When tetragonal ZnLiPt in I4mm is calculated with r2SCAN-L, the cell volume V is 83.00 Å³ and the number of atoms in the cell is 6.

We ran PET-OMat-S (machine-learned potential) on B2 YZn and found that its cell volume V is 45.85 Å³ and its number of atoms in the cell is 2.

We ran r2SCAN on rhombohedral Al2Bi2BaO7 in R32 and found that its volume of the conventional unit cell (hexagonal axes, Z = 3) is 638.1 Å³.

When Mn2VGe in Fm-3m is calculated with r2SCAN, the volume of the conventional unit cell is 222.2 Å³ and the number of formula units Z is 4.

When hexagonal Ti2S in P6_3/mmc is calculated with PBEsol, the unit cell volume (Z = 2) is 93.15 Å³.

When tetragonal Rh5Mg2SiB2 in P4/mbm is calculated with r2SCAN, the volume of the conventional unit cell (Z = 2) is 247.2 Å³.

We ran PET-OMat-S (machine-learned potential) on monoclinic TaSi3C4 in Cm and found that its unit cell volume (16 atoms) is 175.2 Å³ and its volume per atom is 10.95 Å³.

We ran PET-OMat-S (machine-learned potential) on stannite Cu2HgGeTe4 in I-42m and found that its volume of the unit cell (16 atoms) is 473.0 Å³.

When hcp iron monohydride in P6_3/mmc is calculated with PBE, the volume of the unit cell (4 atoms) is 26.20 Å³ and the volume per atom is 6.550 Å³.

We ran PBEsol on ScHf4TaGe4 in P4/m and found that its volume of the conventional unit cell is 180.4 Å³, its number of atoms in the cell is 10 and its volume per atom is 18.04 Å³.

When monoclinic Cm5O4(SeO3)2Cl3 in C2/m is calculated with r2SCAN, the unit-cell volume (40 atoms) is 698.0 Å³.

When hexagonal In5Sr in P6/mmm is calculated with LDA, the unit cell volume is 155.2 Å³ and the number of formula units Z is 1.